First-principles data

## Tl3LaO6 in P2_1/m, monoclinic
DFT-r2SCAN results
energy above hull: 41 meV/atom
cohesive energy: 4.21 eV/atom
density: 9.80 g/cm³
formation energy with spin-orbit coupling: -1.456 eV/atom

## Ti3CrIn2C2 in P3m1, trigonal
DFT-r2SCAN results
mean field temperature: 822 K
Curie Weiss temperature: 822 K

## Mg2VN3 in Cmc2_1, orthorhombic, vanadium-site vacancy (v(V))
r²SCAN with HSE06 band edges results
remark: further charges may be stable
emission width at 300 K (hole capture at charge 0): 0.59 eV

## Pna21 BiInO3(110) on Ima2 Sr2In2O5(100)
r²SCAN+rVV10 results
shortest distance across: 2.07 Å

## Fe2CrBr8 in Cm, monoclinic
r²SCAN+U+rVV10 results
net magnetic moment: 0.00 μB per atom

## PbSeO4 in P21/c
DFT-r2SCAN results
highest polar longitudinal frequency: 921 cm-1

## CaRh2O4 in P4_122, tetragonal
DFT-HSE06 results
computed least direct gap: 3.33 eV
computed band gap with spin-orbit coupling: 3.28 eV

## CsScP2Se4S3 in C2, monoclinic
r²SCAN+rVV10 results
formation energy: -0.89 eV per atom